First-principles data

Formula & Symmetry & Case & Method & ΔV/V_0 [%] \\
\hline
Si5Ge3Sn2 & R3m & at 1 GPa & r²SCAN & -1.339 \\